Calculated properties

Fr<sub>4</sub>BeBi<sub>2</sub> [R-3m, No. 166] | r2SCAN shifted to the HSE06 gap with spin–orbit coupling | long-wavelength refractive index 2.54 | ε<sub>∞</sub> 6.46 | real part of the complex refractive index at 589 nm 3.02 | long-wavelength birefringence 0.293 | birefringence Δn at 589 nm 0.869 | photon energy hν at the 1 per micron onset of direct absorption 1.32 eV
C<sub>6</sub>H<sub>14</sub>Ge<sub>3</sub>N<sub>2</sub>O<sub>6</sub> [P2<sub>1</sub>2<sub>1</sub>2, No. 18] | HSE06 hybrid DFT | calculated VBM–CBM gap 5.53 eV